Q: What does HSE06 + spin-orbit coupling give for electrons in the conduction band of Bi3SbSe6 (space group P21/m)?
A: The S (300 K, doping 1e+18 cm⁻³) is -433 μV/K, the S (300 K, doping 1e+19 cm⁻³) is -244 μV/K, the S (300 K, doping 1e+20 cm⁻³) is -96 μV/K and the S (300 K, doping 1e+21 cm⁻³) is -32 μV/K.

Task: estimate the r2SCAN + spin-orbit coupling result for electrons in Y2Te4O11 (space group C2/c).
Answer: S (300 K, doping 1e+18 cm⁻³) -680 μV/K, S (300 K, doping 1e+19 cm⁻³) -482 μV/K, S (300 K, doping 1e+20 cm⁻³) -286 μV/K and S (300 K, doping 1e+21 cm⁻³) -105 μV/K

Task: estimate the r2SCAN + spin-orbit coupling result for electrons in the conduction band of Sr2Sc2O5 (strontium scandium oxide) (space group C2/m).
Answer: S (300 K, doping 1e+18 cm⁻³) -545 μV/K, S (300 K, doping 1e+19 cm⁻³) -348 μV/K, S (300 K, doping 1e+20 cm⁻³) -163 μV/K and S (300 K, doping 1e+21 cm⁻³) -54 μV/K

Task: estimate the HSE06 + spin-orbit coupling result for valence-band holes in Ba3MgTa2O9 (barium magnesium tantalum oxide) (space group P-3m1).
Answer: S (300 K, doping 1e+18 cm⁻³) 739 μV/K, S (300 K, doping 1e+19 cm⁻³) 541 μV/K, S (300 K, doping 1e+20 cm⁻³) 344 μV/K and S (300 K, doping 1e+21 cm⁻³) 158 μV/K

Q: What does r2SCAN + spin-orbit coupling give for valence-band holes in Ba2BiScO6 (barium bismuth scandium oxide) (space group Fm-3m)?
A: The S (300 K, doping 1e+18 cm⁻³) is 741 μV/K, the S (300 K, doping 1e+19 cm⁻³) is 543 μV/K, the S (300 K, doping 1e+20 cm⁻³) is 346 μV/K and the S (300 K, doping 1e+21 cm⁻³) is 158 μV/K.

Q: What does r2SCAN + spin-orbit coupling give for valence-band holes in GeTa2O6 (space group Cc)?
A: The S (300 K, doping 1e+18 cm⁻³) is 650 μV/K, the S (300 K, doping 1e+19 cm⁻³) is 451 μV/K, the S (300 K, doping 1e+20 cm⁻³) is 255 μV/K and the S (300 K, doping 1e+21 cm⁻³) is 78 μV/K.

Q: What does HSE06 + spin-orbit coupling give for holes in BiSeI (space group Pnma)?
A: The S (300 K, doping 1e+18 cm⁻³) is 599 μV/K, the S (300 K, doping 1e+19 cm⁻³) is 402 μV/K, the S (300 K, doping 1e+20 cm⁻³) is 214 μV/K and the S (300 K, doping 1e+21 cm⁻³) is 72 μV/K.

Task: estimate the HSE06 + spin-orbit coupling result for electrons in the conduction band of TlInS2-III.
Answer: S (300 K, doping 1e+18 cm⁻³) -409 μV/K, S (300 K, doping 1e+19 cm⁻³) -218 μV/K and S (300 K, doping 1e+20 cm⁻³) -71 μV/K

Q: What does r2SCAN + spin-orbit coupling give for electrons in the conduction band of HoIrSi3 (holmium iridium silicide) (space group I4mm) (remark: The undoped crystal's own electrons and holes change the coefficient by 10 μV/K or more up to 10²¹ per cm³ at 300 K, up to 10²¹ at 600 K and up to 10²¹ at 900 K, and the second set's often at heavier doping and lower temperature too. Those values, of which some even have their sign reversed, hang on the overlap, and on giving electrons and holes the same relaxation time. In the DFT code and without spin-orbit coupling, HSE06 gives these bands no gap)?
A: The S (300 K, doping 1e+18 cm⁻³) is 2 μV/K, the S (300 K, doping 1e+19 cm⁻³) is 2 μV/K, the S (300 K, doping 1e+20 cm⁻³) is 2 μV/K and the S (300 K, doping 1e+21 cm⁻³) is 1 μV/K.

Q: What does HSE06 + spin-orbit coupling give for electrons in the conduction band of La11Y5O24 (lanthanum yttrium oxide) (space group C2)?
A: The S (300 K, doping 1e+18 cm⁻³) is -428 μV/K, the S (300 K, doping 1e+19 cm⁻³) is -236 μV/K, the S (300 K, doping 1e+20 cm⁻³) is -81 μV/K and the S (300 K, doping 1e+21 cm⁻³) is -17 μV/K.

Q: What does HSE06 + spin-orbit coupling give for electrons in the conduction band of ordered Ga0.75Al0.25P (space group P-43m)?
A: The S (300 K, doping 1e+18 cm⁻³) is -518 μV/K, the S (300 K, doping 1e+19 cm⁻³) is -321 μV/K, the S (300 K, doping 1e+20 cm⁻³) is -138 μV/K and the S (300 K, doping 1e+21 cm⁻³) is -44 μV/K.

Task: estimate the r2SCAN + spin-orbit coupling result for electrons in the conduction band of La2Ti2O5Se2 (space group C2/m) (remark: The undoped crystal's own electrons and holes change the coefficient by 10 μV/K or more up to 10¹⁹ per cm³ at 900 K, and the second set's often at heavier doping and lower temperature too. Those values hang on the gap, and on giving electrons and holes the same relaxation time. r2SCAN usually makes a gap too narrow. HSE06 gives these bands a gap of 1.50 eV).
Answer: S (300 K, doping 1e+18 cm⁻³) -541 μV/K, S (300 K, doping 1e+19 cm⁻³) -344 μV/K and S (300 K, doping 1e+20 cm⁻³) -157 μV/K

Q: What does HSE06 + spin-orbit coupling give for valence-band holes in high-BaSi2O5 (remark: The holes are so heavy that they may hop rather than move in bands, which the calculation assumes)?
A: The S (300 K, doping 1e+18 cm⁻³) is 669 μV/K, the S (300 K, doping 1e+19 cm⁻³) is 471 μV/K and the S (300 K, doping 1e+20 cm⁻³) is 274 μV/K.

Q: What does HSE06 + spin-orbit coupling give for electrons in the conduction band of Ta3O6N (space group Cm)?
A: The S (300 K, doping 1e+18 cm⁻³) is -500 μV/K, the S (300 K, doping 1e+19 cm⁻³) is -305 μV/K and the S (300 K, doping 1e+20 cm⁻³) is -130 μV/K.

Task: estimate the r2SCAN + spin-orbit coupling result for valence-band holes in Ti2O(PO4)2 (space group P-1) (remark: The holes are so heavy that they may hop rather than move in bands, which the calculation assumes).
Answer: S (300 K, doping 1e+18 cm⁻³) 719 μV/K, S (300 K, doping 1e+19 cm⁻³) 520 μV/K, S (300 K, doping 1e+20 cm⁻³) 321 μV/K and S (300 K, doping 1e+21 cm⁻³) 115 μV/K

Q: What does HSE06 + spin-orbit coupling give for electrons in Sn4GeSe5 (space group I4)?
A: The S (300 K, doping 1e+18 cm⁻³) is -432 μV/K, the S (300 K, doping 1e+19 cm⁻³) is -236 μV/K, the S (300 K, doping 1e+20 cm⁻³) is -73 μV/K and the S (300 K, doping 1e+21 cm⁻³) is -24 μV/K.

Q: What does HSE06 + spin-orbit coupling give for holes in matlockite-type SrClF (space group P4/nmm)?
A: The S (300 K, doping 1e+18 cm⁻³) is 706 μV/K, the S (300 K, doping 1e+19 cm⁻³) is 508 μV/K, the S (300 K, doping 1e+20 cm⁻³) is 314 μV/K and the S (300 K, doping 1e+21 cm⁻³) is 143 μV/K.

Q: What does HSE06 + spin-orbit coupling give for holes in SrGeSe2 (space group Pmc21)?
A: The S (300 K, doping 1e+18 cm⁻³) is 455 μV/K, the S (300 K, doping 1e+19 cm⁻³) is 268 μV/K, the S (300 K, doping 1e+20 cm⁻³) is 125 μV/K and the S (300 K, doping 1e+21 cm⁻³) is 53 μV/K.

Q: What does r2SCAN + spin-orbit coupling give for valence-band holes in AgBi2Se3Cl (space group P21/m) (remark: The undoped crystal's own electrons and holes change the coefficient by 10 μV/K or more up to 10¹⁸ per cm³ at 600 K and up to 10¹⁹ at 900 K, and the second set's often at heavier doping and lower temperature too. Those values hang on the gap, and on giving electrons and holes the same relaxation time. r2SCAN usually makes a gap too narrow. HSE06 gives these bands a gap of 0.81 eV)?
A: The S (300 K, doping 1e+18 cm⁻³) is 629 μV/K, the S (300 K, doping 1e+19 cm⁻³) is 432 μV/K, the S (300 K, doping 1e+20 cm⁻³) is 240 μV/K and the S (300 K, doping 1e+21 cm⁻³) is 76 μV/K.

Q: What does HSE06 + spin-orbit coupling give for valence-band holes in Ag3TiF7 (silver titanium fluoride) (space group R3m) (remark: The holes are so heavy that they may hop rather than move in bands, which the calculation assumes)?
A: The S (300 K, doping 1e+18 cm⁻³) is 860 μV/K, the S (300 K, doping 1e+19 cm⁻³) is 661 μV/K, the S (300 K, doping 1e+20 cm⁻³) is 463 μV/K and the S (300 K, doping 1e+21 cm⁻³) is 265 μV/K.

Q: What does r2SCAN + spin-orbit coupling give for valence-band holes in BiAlTeO6 (space group P-31c)?
A: The S (300 K, doping 1e+18 cm⁻³) is 498 μV/K, the S (300 K, doping 1e+19 cm⁻³) is 303 μV/K, the S (300 K, doping 1e+20 cm⁻³) is 129 μV/K and the S (300 K, doping 1e+21 cm⁻³) is 59 μV/K.

Task: estimate the HSE06 + spin-orbit coupling result for electrons in NaYMgWO6 (space group P21) (remark: The electrons are so heavy that they may hop rather than move in bands, which the calculation assumes).
Answer: S (300 K, doping 1e+18 cm⁻³) -682 μV/K, S (300 K, doping 1e+19 cm⁻³) -484 μV/K, S (300 K, doping 1e+20 cm⁻³) -294 μV/K and S (300 K, doping 1e+21 cm⁻³) -137 μV/K

Q: What does HSE06 + spin-orbit coupling give for electrons in the conduction band of Sc2HfS5 (scandium hafnium sulfide) (space group Cmcm)?
A: The S (300 K, doping 1e+18 cm⁻³) is -517 μV/K, the S (300 K, doping 1e+19 cm⁻³) is -321 μV/K, the S (300 K, doping 1e+20 cm⁻³) is -144 μV/K and the S (300 K, doping 1e+21 cm⁻³) is -78 μV/K.

Task: estimate the r2SCAN + spin-orbit coupling result for electrons in the conduction band of Fe-Al compound FeAl3 (space group P42/mnm) (remark: The undoped crystal's own electrons and holes change the coefficient by 10 μV/K or more up to 10¹⁸ per cm³ at 300 K, up to 10²⁰ at 600 K and up to 10²⁰ at 900 K, and the second set's often at heavier doping and lower temperature too. Those values, of which some even have their sign reversed, hang on the gap, and on giving electrons and holes the same relaxation time. HSE06 gives these bands a gap of 0.65 eV).
Answer: S (300 K, doping 1e+18 cm⁻³) -460 μV/K, S (300 K, doping 1e+19 cm⁻³) -364 μV/K, S (300 K, doping 1e+20 cm⁻³) -178 μV/K and S (300 K, doping 1e+21 cm⁻³) -66 μV/K